Formula	Space group	Theory	Remark	Result
FePb2	I4/mcm	HSE06	doubtful	unit-cell volume 283.3 Å³; number of atoms in the cell 12
NaTi(HPO4)(PO4)	Pc	r²SCAN+U	-	unit cell volume 291.7 Å³; number of formula units Z 2
elemental sulfur	P3$_{1}$21, no. 152	LDA	-	conventional cell volume 62.52 Å³; number of atoms in the cell 3; volume per atom 20.84 Å³
cadmium dibromide	Pnnm, no. 58	r²SCAN+rVV10	-	unit cell volume 171.7 Å³; number of atoms in the cell 6
KNaAg4S3	Cm	PET-OMAD-S (machine-learned potential)	-	cell volume (36 atoms) 754.0 Å³
Zr$_{2}$SnGeO$_{8}$	I$\bar{4}$2m, no. 121	rigid-ion Morse (force field)	-	unit cell volume 263.0 Å³; number of formula units Z 2
LiSnTeSe	R3m, no. 160	PET-OMat-S (machine-learned potential)	-	unit cell volume (hexagonal axes, 12 atoms) 304.7 Å³; volume per atom 25.39 Å³
Nb8TaW3	C2/m	TM	-	cell volume 413.6 Å³; number of atoms in the cell 24